Calculated properties

HSE06 run on Cl7Cs3Ge (No. 127) finished: calculated electronic band gap = 3.50 eV
HSE06 run on B2Ge2O5 (No. 15) finished: calculated electronic band gap = 4.44 eV
r2SCAN run on CaCu2Mg5 (No. 71) finished: calculated electronic band gap = 0.00 eV
r2SCAN run on Au4Ba2GeSi3 (No. 115) finished: calculated electronic band gap = 0.00 eV
HSE06 run on CsNaP3 (No. 69) finished: calculated electronic band gap = 0.57 eV
HSE06 run on F6PTl (No. 166) finished: calculated electronic band gap = 7.16 eV
r²SCAN+rVV10 run on Ba2Bi3Pd4Sb (No. 115) finished: calculated electronic band gap = 0.00 eV
HSE06 run on As3NaSi3 (No. 55) finished: calculated electronic band gap = 2.02 eV